First-principles data

GaAl3P4 in P-43m, Al interstitial by r²SCAN with HSE06 band edges (remark: further charges may be stable) -> zero-phonon line for electron capture in charge state +3 1.25 eV, lattice reorganization energy λ (e⁻ capture, initial q = +3) 0.08 eV, Eem (radiative e⁻ capture, initial charge +3) 1.17 eV, 300 K emission peak width (FWHM) for capture of a CBM electron by the +3 charge state 0.15 eV
Cd3ZnS4 in P-43m, substitutional N impurity at the S site by r²SCAN with HSE06 band edges -> zero-phonon line for electron capture in charge state 0 1.66 eV, lattice reorganization energy λ (e⁻ capture, initial q = 0) 0.34 eV, mean phonon energy of the q → q − 1 electron-capture transition with q = 0 30 meV, lower bound on the Huang–Rhys factor S for electron capture in charge state 0 11.2, classical electron capture barrier for charge state 0 1.30 eV, Eem (radiative e⁻ capture, initial charge 0) 1.32 eV